Computed values

AuBaScTe3 (space group #63) was studied in GGA-PBEsol, where its volume of the unit cell equals 697.7 Å³ and its number of formula units Z equals 4.

Within AM05, PtNi3Cu2Al4 (space group P3m1) is found to have a volume of the unit cell (10 atoms) of 136.0 Å³ and a volume per atom of 13.60 Å³.

Ta3VO10 (space group Pm) was studied in PET-MAD-S 1.6 (machine-learned potential), where its volume of the unit cell equals 187.1 Å³ and its number of formula units Z equals 1.

NiAs-type CuSn (space group #194) was studied in GGA-PBEsol, where its volume of the unit cell (4 atoms) equals 73.29 Å³.

Within PET-OMAD-S (machine-learned potential), ordered TiAgIn0.5Ga0.5 (space group #187) is found to have a volume of the unit cell of 102.2 Å³ and a number of atoms in the cell of 6.

Within r²SCAN, Ni5Sc (space group #216) is found to have a volume of the unit cell of 288.9 Å³ and a number of atoms in the cell of 24.

CeCo2Zn (space group #194) was studied in r²SCAN, where its volume of the unit cell (24 atoms) equals 379.0 Å³.

ordered Sn0.8Ge0.2Te (space group #79) was studied in GGA-PBEsol, where its volume of the unit cell equals 600.2 Å³ and its number of atoms in the cell equals 20.

Li2NbO6Os (space group #146) was studied in GGA-PBE, where its volume of the unit cell (hexagonal axes, 30 atoms) equals 317.4 Å³ and its volume per atom equals 10.58 Å³.

ordered CdS0.75Se0.25 (space group #139) was studied in GGA-PBEsol, where its volume of the unit cell equals 324.0 Å³, its number of atoms in the cell equals 16 and its volume per atom equals 20.25 Å³.

Within r²SCAN, LaZn2 (space group #74) is found to have a volume of the unit cell (Z = 4) of 264.0 Å³.

CuHfRhSi2 (space group #119) was studied in revTPSS, where its volume of the unit cell equals 143.1 Å³ and its number of atoms in the cell equals 10.